First-principles data

Ba6Nd2YMo3O18 (space group C2/m) by r2SCAN+U -> ΔG_OH* -0.55 eV, OER overpotential 1.85 V, free energy change from *OH to *O 0.39 eV, absolute difference between 1.6 eV and the free energy change of the OH-to-O step 1.21 eV
MgVO3 (space group Cmcm) by r2SCAN+U -> ΔG_OH* -0.07 eV, OER overpotential 1.35 V, free energy change from *OH to *O 0.83 eV, absolute difference between 1.6 eV and the free energy change of the OH-to-O step 0.77 eV